Simulation summary

Ba₃Pu₂O₇ [C2/m] by r2SCAN+U => formation energy relative to the convex hull 25 meV per atom, mass per unit volume 7.73 g/cm³
trilead bis(orthophosphate) [C2/c] by r²SCAN => highest infrared-active longitudinal optical mode frequency 1100 cm⁻¹
Ca₃Mn₂(CN₂)₅ [C2/m] by r2SCAN+rVV10 => calculated energy band gap 2.7 eV
SrFeSbO₅ [C2/c] by r2SCAN+U (remark: elastically unstable) => elastic stiffness constant C11 153 GPa, elastic stiffness constant C12 71.4 GPa, elastic stiffness constant C13 66.8 GPa, elastic stiffness constant C22 249 GPa, elastic stiffness constant C23 87.8 GPa, elastic stiffness constant C33 214 GPa
BaAl₂Se₄(110) surface [P4/nbm], half a layer of Ba termination above Se by r2SCAN+rVV10 => isotropic surface stress f (tensile positive) -0.1 N/m
Nb4W5Mo [P4/mmm] by GGA-PBEsol (remark: without LO-TO splitting) => maximum zone-center phonon frequency (no LO-TO splitting) 268 cm⁻¹
skippenite (Bi₂TeSe₂) [R3̄m], Se vacancy defect, under the most favorable growth conditions for the defect by r2SCAN+rVV10 with HSE06 band edges => ΔHf (EF = E_VBM + Eg/2) 0.68 eV
Sm₄Mg₇Ge₆ [C2/m] by r²SCAN => occupation n_5d per Sm atom 2.3, band center ε_5d − EF of occupied Sm states -2.38 eV, occupation n_4s per Ge atom 1.5, band center ε_4s − EF of occupied Ge states -8.86 eV, occupation n_4p per Ge atom 3.8, band center ε_4p − EF of occupied Ge states -2.55 eV
K2CuBr4 [P4/mmm] by r2SCAN+rVV10 => shear modulus G 8.4 GPa, Young's modulus E 20.9 GPa, Poisson's ratio σ 0.25, mass per unit volume 3.34 g/cm³, bulk modulus −V(∂P/∂V) 13.9 GPa, universal anisotropy index (5G_V/GR + KV/KR − 6) 0.37
L12 ZrRh₃ by r2SCAN0 => Debye characteristic temperature 479 K [lab value: Debye temperature 436 K (calorimetric)]
ThHfCo2H6 [R-3m] by r²SCAN => electric field gradient Vzz at Th -16.8 ×10²¹ V/m², asymmetry parameter η of the Th EFG tensor 0.00, magnitude of CQ(Th) 1262 MHz, highest-frequency Th NQR line 379 MHz, electric field gradient Vzz at Hf 12.1 ×10²¹ V/m², asymmetry parameter η of the Hf EFG tensor 0.00
cobalt(II) orthoborate [P2₁2₁2] by r2SCAN+U => maximum spin moment within an atomic sphere 2.63 μ_B, altermagnetic stabilisation energy, min E_other − min EAM -0.9 meV per magnetic atom